Calculated properties

GGA-PBE gives K3Be2H7 (C2) a cell volume V of 355.7 Å³, a number of formula units Z of 2 and a volume per atom of 14.82 Å³.